## La2Ag3ZnAl4 [No. 115]
r2SCAN meta-GGA results
ratio of absorption cross-section to particle volume for a small sphere suspended in water at wavelengths of 400 to 700 nm: 21 μm²/μm³
ratio of absorption cross-section to particle volume for a small sphere suspended in water at wavelengths of 700 to 1350 nm: 7.5 μm²/μm³

## Pd9AuSb2 [No. 123]
r2SCAN meta-GGA results
ratio of absorption cross-section to particle volume for a small sphere suspended in water at wavelengths of 400 to 700 nm: 14 μm²/μm³
ratio of absorption cross-section to particle volume for a small sphere suspended in water at wavelengths of 700 to 1350 nm: 3.1 μm²/μm³

## Ca8Rh2Sn [No. 12]
r2SCAN meta-GGA results
ratio of absorption cross-section to particle volume for a small sphere suspended in water at wavelengths of 400 to 700 nm: 26 μm²/μm³
ratio of absorption cross-section to particle volume for a small sphere suspended in water at wavelengths of 700 to 1350 nm: 7.5 μm²/μm³

## Eu2PBr [No. 166]
r²SCAN+rVV10 results
ratio of absorption cross-section to particle volume for a small sphere suspended in water at wavelengths of 400 to 700 nm: 9.3 μm²/μm³
ratio of absorption cross-section to particle volume for a small sphere suspended in water at wavelengths of 700 to 1350 nm: 8.5 μm²/μm³

## V2Co2Zn [No. 127]
r2SCAN meta-GGA results
ratio of absorption cross-section to particle volume for a small sphere suspended in water at wavelengths of 400 to 700 nm: 8.8 μm²/μm³
ratio of absorption cross-section to particle volume for a small sphere suspended in water at wavelengths of 700 to 1350 nm: 2.9 μm²/μm³

## Ba2Au6InSi [No. 166]
r2SCAN meta-GGA results
ratio of absorption cross-section to particle volume for a small sphere suspended in water at wavelengths of 400 to 700 nm: 26 μm²/μm³
ratio of absorption cross-section to particle volume for a small sphere suspended in water at wavelengths of 700 to 1350 nm: 5.8 μm²/μm³

## CaWB3 [No. 11]
r2SCAN meta-GGA results
ratio of absorption cross-section to particle volume for a small sphere suspended in water at wavelengths of 400 to 700 nm: 17 μm²/μm³
ratio of absorption cross-section to particle volume for a small sphere suspended in water at wavelengths of 700 to 1350 nm: 6.5 μm²/μm³

## Mg2AlSi2 [No. 2]
r2SCAN meta-GGA results
ratio of absorption cross-section to particle volume for a small sphere suspended in water at wavelengths of 400 to 700 nm: 8.8 μm²/μm³
ratio of absorption cross-section to particle volume for a small sphere suspended in water at wavelengths of 700 to 1350 nm: 5.2 μm²/μm³

## CoSnGe [No. 216]
r2SCAN meta-GGA results
ratio of absorption cross-section to particle volume for a small sphere suspended in water at wavelengths of 400 to 700 nm: 15 μm²/μm³
ratio of absorption cross-section to particle volume for a small sphere suspended in water at wavelengths of 700 to 1350 nm: 7.1 μm²/μm³

## Sc2OsTl [No. 123]
r2SCAN meta-GGA results
ratio of absorption cross-section to particle volume for a small sphere suspended in water at wavelengths of 400 to 700 nm: 13 μm²/μm³
ratio of absorption cross-section to particle volume for a small sphere suspended in water at wavelengths of 700 to 1350 nm: 4.0 μm²/μm³

## MgTiAuZn [No. 216]
r2SCAN meta-GGA results
ratio of absorption cross-section to particle volume for a small sphere suspended in water at wavelengths of 400 to 700 nm: 19 μm²/μm³
ratio of absorption cross-section to particle volume for a small sphere suspended in water at wavelengths of 700 to 1350 nm: 6.2 μm²/μm³

## BaAu6Al [No. 123]
r2SCAN meta-GGA results
ratio of absorption cross-section to particle volume for a small sphere suspended in water at wavelengths of 400 to 700 nm: 32 μm²/μm³
ratio of absorption cross-section to particle volume for a small sphere suspended in water at wavelengths of 700 to 1350 nm: 3.9 μm²/μm³

## MgGaSn2 [No. 123]
r2SCAN meta-GGA results
ratio of absorption cross-section to particle volume for a small sphere suspended in water at wavelengths of 400 to 700 nm: 4.9 μm²/μm³
ratio of absorption cross-section to particle volume for a small sphere suspended in water at wavelengths of 700 to 1350 nm: 1.8 μm²/μm³

## Y4MgRuCu2 [No. 166]
r2SCAN meta-GGA results
ratio of absorption cross-section to particle volume for a small sphere suspended in water at wavelengths of 400 to 700 nm: 20 μm²/μm³
ratio of absorption cross-section to particle volume for a small sphere suspended in water at wavelengths of 700 to 1350 nm: 8.3 μm²/μm³

## Au2ZnGa [No. 123]
r2SCAN meta-GGA results
ratio of absorption cross-section to particle volume for a small sphere suspended in water at wavelengths of 400 to 700 nm: 12 μm²/μm³
ratio of absorption cross-section to particle volume for a small sphere suspended in water at wavelengths of 700 to 1350 nm: 2.1 μm²/μm³

## Ni2PtAu [Pmmm]
r2SCAN meta-GGA results
ratio of absorption cross-section to particle volume for a small sphere suspended in water at wavelengths of 400 to 700 nm: 17 μm²/μm³
ratio of absorption cross-section to particle volume for a small sphere suspended in water at wavelengths of 700 to 1350 nm: 3.5 μm²/μm³

## CaPd4As2 [No. 136]
r2SCAN meta-GGA results
ratio of absorption cross-section to particle volume for a small sphere suspended in water at wavelengths of 400 to 700 nm: 25 μm²/μm³
ratio of absorption cross-section to particle volume for a small sphere suspended in water at wavelengths of 700 to 1350 nm: 5.5 μm²/μm³

## ZnIn2Ga [No. 123]
r2SCAN meta-GGA results
ratio of absorption cross-section to particle volume for a small sphere suspended in water at wavelengths of 400 to 700 nm: 2.6 μm²/μm³
ratio of absorption cross-section to particle volume for a small sphere suspended in water at wavelengths of 700 to 1350 nm: 0.72 μm²/μm³

## YCu4Ge2 [No. 136]
r2SCAN meta-GGA results
ratio of absorption cross-section to particle volume for a small sphere suspended in water at wavelengths of 400 to 700 nm: 19 μm²/μm³
ratio of absorption cross-section to particle volume for a small sphere suspended in water at wavelengths of 700 to 1350 nm: 5.6 μm²/μm³

## Y6C2TeS3 [C2/m]
r2SCAN meta-GGA results
ratio of absorption cross-section to particle volume for a small sphere suspended in water at wavelengths of 400 to 700 nm: 11 μm²/μm³
ratio of absorption cross-section to particle volume for a small sphere suspended in water at wavelengths of 700 to 1350 nm: 13 μm²/μm³

## U2N3 [P-3m1]
r2SCAN meta-GGA results
ratio of absorption cross-section to particle volume for a small sphere suspended in water at wavelengths of 400 to 700 nm: 8.6 μm²/μm³
ratio of absorption cross-section to particle volume for a small sphere suspended in water at wavelengths of 700 to 1350 nm: 8.2 μm²/μm³

## Hf5Ru4Ag [No. 123]
r2SCAN meta-GGA results
ratio of absorption cross-section to particle volume for a small sphere suspended in water at wavelengths of 400 to 700 nm: 13 μm²/μm³
ratio of absorption cross-section to particle volume for a small sphere suspended in water at wavelengths of 700 to 1350 nm: 5.3 μm²/μm³

## CaPt2ZnSi2 [P-3m1]
r2SCAN meta-GGA results
ratio of absorption cross-section to particle volume for a small sphere suspended in water at wavelengths of 400 to 700 nm: 24 μm²/μm³
ratio of absorption cross-section to particle volume for a small sphere suspended in water at wavelengths of 700 to 1350 nm: 3.2 μm²/μm³

## Cu6GaSi [No. 25]
r2SCAN meta-GGA results
ratio of absorption cross-section to particle volume for a small sphere suspended in water at wavelengths of 400 to 700 nm: 22 μm²/μm³
ratio of absorption cross-section to particle volume for a small sphere suspended in water at wavelengths of 700 to 1350 nm: 2.0 μm²/μm³

## LaIr2Si2N [No. 139]
r2SCAN meta-GGA results
ratio of absorption cross-section to particle volume for a small sphere suspended in water at wavelengths of 400 to 700 nm: 11 μm²/μm³
ratio of absorption cross-section to particle volume for a small sphere suspended in water at wavelengths of 700 to 1350 nm: 11 μm²/μm³

## HfNiPd2 [No. 123]
r2SCAN meta-GGA results
ratio of absorption cross-section to particle volume for a small sphere suspended in water at wavelengths of 400 to 700 nm: 7.4 μm²/μm³
ratio of absorption cross-section to particle volume for a small sphere suspended in water at wavelengths of 700 to 1350 nm: 1.3 μm²/μm³

## CaCoP [No. 12]
r2SCAN meta-GGA results
ratio of absorption cross-section to particle volume for a small sphere suspended in water at wavelengths of 400 to 700 nm: 22 μm²/μm³
ratio of absorption cross-section to particle volume for a small sphere suspended in water at wavelengths of 700 to 1350 nm: 5.5 μm²/μm³

## Sr2Ir3AuSn4 [No. 115]
r2SCAN meta-GGA results
ratio of absorption cross-section to particle volume for a small sphere suspended in water at wavelengths of 400 to 700 nm: 28 μm²/μm³
ratio of absorption cross-section to particle volume for a small sphere suspended in water at wavelengths of 700 to 1350 nm: 5.6 μm²/μm³

## La2Ru3B5 [No. 5]
r2SCAN meta-GGA results
ratio of absorption cross-section to particle volume for a small sphere suspended in water at wavelengths of 400 to 700 nm: 12 μm²/μm³
ratio of absorption cross-section to particle volume for a small sphere suspended in water at wavelengths of 700 to 1350 nm: 4.4 μm²/μm³

## Ta2Pd3Pt4 [No. 12]
r2SCAN meta-GGA results
ratio of absorption cross-section to particle volume for a small sphere suspended in water at wavelengths of 400 to 700 nm: 8.5 μm²/μm³
ratio of absorption cross-section to particle volume for a small sphere suspended in water at wavelengths of 700 to 1350 nm: 4.0 μm²/μm³

## La6AgGa5 [No. 71]
r2SCAN meta-GGA results
ratio of absorption cross-section to particle volume for a small sphere suspended in water at wavelengths of 400 to 700 nm: 17 μm²/μm³
ratio of absorption cross-section to particle volume for a small sphere suspended in water at wavelengths of 700 to 1350 nm: 4.1 μm²/μm³

## V2AuAl [No. 123]
r2SCAN meta-GGA results
ratio of absorption cross-section to particle volume for a small sphere suspended in water at wavelengths of 400 to 700 nm: 10 μm²/μm³
ratio of absorption cross-section to particle volume for a small sphere suspended in water at wavelengths of 700 to 1350 nm: 5.6 μm²/μm³